orthorhombic Ca3Ni (space group Pnma)
functional: GGA-PBE
net moment per formula unit: 0.00 μB

Lu2CuSe3Cl (space group R3m)
functional: r²SCAN+rVV10
total spin moment: 0.00 μB per formula unit

Li2TlSbF6 (space group R3)
functional: rev-vdW-DF2
net magnetic moment per formula unit: 0.00 μB

orthorhombic MnFe2Ni5 (space group Cmmm)
functional: LDA
remark: another spin order may be lower
net magnetic moment: 10.48 μB/formula unit

trigonal SrCaN (space group P-3m1)
functional: r²SCAN
magnetic moment: 0.00 μB per formula unit

NiFeAl2S5 (space group P2/m)
functional: r²SCAN+rVV10
net moment per formula unit: 0.00 μB

Rb3TlPu2O9 (space group P-3m1)
functional: r²SCAN+U
total magnetic moment: 0.00 μB per formula unit

monoclinic Y2Cr2Si2C (space group C2/m)
functional: r²SCAN
total spin moment per formula unit: 0.00 μB

rhombohedral Ag3B6O10I (space group R3m)
functional: r²SCAN
magnetic moment per formula unit: 0.00 μB

triclinic MnCoCl3I (space group P1)
functional: GGA-PBEsol
remark: not the ground state
total magnetic moment: 8.00 μB/formula unit

K3Mn10Ge2As5 (space group P4mm)
functional: r²SCAN
total magnetic moment per formula unit: 0.00 μB

rhombohedral TiBiFe2O6 (space group R3)
functional: SCAN
total magnetic moment: 0.05 μB per formula unit

orthorhombic LaLuBiO2 (space group Imma)
functional: r²SCAN+rVV10
total spin moment: 0.00 μB per formula unit

L12 Pt3In (space group Pm-3m)
functional: r²SCAN
net magnetic moment: 0.00 μB/formula unit

SrGaGe2 (space group P-3m1)
functional: r²SCAN
net magnetic moment: 0.00 μB/formula unit

MgCuSn (space group F-43m)
functional: r²SCAN
total spin moment: 0.00 μB/formula unit

rhombohedral Ba2LaRuO6 (space group R-3)
functional: AM05
remark: other calculations of this phase find no net moment
net magnetic moment: 2.99 μB per formula unit

LuCu7O12 (space group Im-3)
functional: r²SCAN+U
total magnetic moment: 0.00 μB per formula unit

orthorhombic lead(II) oxide (space group Cmcm)
functional: r²SCAN+rVV10
net moment per formula unit: 0.00 μB

tetragonal BaB2C2 (space group I4/mcm)
functional: r²SCAN
net magnetic moment: 0.00 μB/formula unit

tetragonal Cs4Ca3F10 (space group I4/mmm)
functional: r²SCAN
total spin moment: 0.00 μB/formula unit

Rb2W4O13 (space group Cmm2)
functional: r²SCAN
net moment: 0.00 μB/formula unit

MnPtS4 (space group P2/m)
functional: GGA-PBE
remark: another spin order may be lower
magnetic moment: 2.90 μB/formula unit

triclinic silver manganese phosphate (space group P-1)
functional: r²SCAN+U
magnetic moment: 0.00 μB per formula unit